We ran DFT (r2SCAN) on tetragonal SrTiN2 (space group P4/nmm) and found that its Fröhlich coupling constant α for holes is 1.26, its binding energy E_pol of a hole polaron is 82 meV, its polaron effective mass mp* (holes) is 0.79 m0 and its average LO phonon energy is 65 meV.

When Sm2TiO5 (space group Pnma) is calculated with DFT (r2SCAN), the Fröhlich coupling constant α for holes is 4.10, the binding energy E_pol of a hole polaron is 305 meV and the average LO phonon energy is 71 meV.

We ran r²SCAN+rVV10 and r²SCAN on orthorhombic CsDyZnTe3 (space group Cmcm) and found that its Fröhlich coupling constant α for holes is 1.60, its binding energy E_pol of a hole polaron is 27 meV, its polaron effective mass mp* (holes) is 0.59 m0 and its average LO phonon energy is 17 meV.

We ran DFT (r2SCAN) on monoclinic BaTiO3 (space group P21/m) and found that its Fröhlich coupling constant α for holes is 6.62 and its average LO phonon energy is 43 meV.